Calculated properties

## cubic Hf$_{2}$RuPd intermetallic (Fm$\bar{3}$m)
r2SCAN+SOC results
volume: 17.4 Å3/atom

## triclinic AgVCl$_{5}$ (silver vanadium chloride) (P$\bar{1}$)
r2SCAN meta-GGA results
maximum on-site magnetic moment: 0.97 Bohr magnetons
magnetic polarization J: 0.07 T
energy advantage of parallel spin alignment over the best alternative arrangement: 2 meV per magnetic atom

## orthorhombic Mg$_{3}$Ag$_{2}$Ga$_{3}$ intermetallic (Cmcm)
r2SCAN meta-GGA results
DOS at the Fermi level: 0.33 per eV per atom

## Cu2HgSnSSe3 (Cm)
r2SCAN meta-GGA results
volume: 23.8 Å3/atom

## RbCr2PaO8 (C2/m)
r2SCAN meta-GGA results
volume: 18.7 Å3/atom

## monoclinic ScBiO$_{4}$ (scandium bismuth oxide) (P2/c)
PET-OMat-S+D3(BJ) (machine-learned potential) results
G$_{VRH}$: 63.61 GPa
VRH Young's modulus: 165.7 GPa
Poisson's ratio (Hill): 0.302
polycrystalline longitudinal elastic wave velocity v$_{l}$: 5.735 km s⁻¹
polycrystalline transverse sound velocity: 3.053 km s⁻¹
Debye temperature derived from elastic moduli: 433.1 K

## orthorhombic La$_{4}$O$_{4}$SeS$_{2}$ (Amm2), 600 K
r2SCAN meta-GGA results
wavenumber below which vibrational modes carry 50% of the heat current: 55 cm-1
wavenumber below which vibrational modes carry 90% of the heat current: 167 cm-1

## 4H-SiC (P63mc), C on Si's site next to Cl on C's site
HSE06 hybrid DFT results
remark: C_Si–Cl_C(-1) can rearrange into a lower defect; C_Si–Cl_C can rearrange into a lower defect; shallow levels aren't counted
min. stable charge state: -1 e

## a-Hf$_{0.57}$Nb$_{0.43}$O$_{x}$
r2SCAN+rVV10 results
remark: a learned potential made the glass
mass density ρ$_{m}$: 7.068 g/cm³
modulus of elasticity in tension: 117.798 GPa
average number of nearest neighbors per cation: 6.116
average bond distance: 2.059 angstrom
formation energy relative to the pure elements: -3.314 eV per atom

## cubic Nb$_{2}$MoPt intermetallic (Fm$\bar{3}$m)
PET-OMAD-S (machine-learned potential) results
volume: 16.3 Å3/atom

## cubic ScZrIrZn intermetallic (F$\bar{4}$3m)
r2SCAN meta-GGA results
400–700 nm absorption cross section per volume of a sphere in water in the small-particle limit: 16 μm²/μm³
700–1350 nm absorption cross section per volume of a sphere in water in the small-particle limit: 5.4 μm²/μm³

## cubic LiNi$_{2}$Si (lithium nickel silicide) (Fm$\bar{3}$m)
r2SCAN meta-GGA results
elastic constant C$_{11}$: 202 GPa
elastic constant C$_{12}$: 148 GPa
elastic constant C$_{44}$: 126 GPa